First-principles data

We ran HSE06 on Co$_{4}$Ni$_{4}$CuRu$_{5}$ (space group Pm) (remark: another spin order may be lower) and found that its net magnetic moment is 16.72 μB/formula unit.
When MnCoP$_{4}$ (space group P2/m) is calculated with r2SCAN (remark: another spin order may be lower), the magnetic moment is 0.98 μB per formula unit.
When IrSe2Br (space group P21/c) is calculated with r2SCAN+D4, the net moment per formula unit is 0.00 μB.
When Rh$_{2}$Sb (space group Pnma) is calculated with r2SCAN, the total magnetic moment is 0.00 μB per formula unit.
When Mn$_{2}$FeRu (space group P4/mmm) is calculated with r2SCAN, the total magnetic moment is 3.3 μB per formula unit.
When Sc3MgNi4 (space group R-3m) is calculated with r2SCAN, the net moment is 0.00 μB/formula unit.
We ran r2SCAN+U on SrFeGe$_{2}$O$_{6}$ (space group C2/c) and found that its total spin moment is 0.00 μB/formula unit.
We ran vdW-DF-cx on TeI (space group P-3m1) and found that its total magnetic moment per formula unit is 0.00 Bohr magnetons.